optPBE-vdW gives Pd3In [R-3m, rhombohedral] a unit cell volume (hexagonal axes, 12 atoms) of 199.9 Å³ and a volume per atom of 16.66 Å³.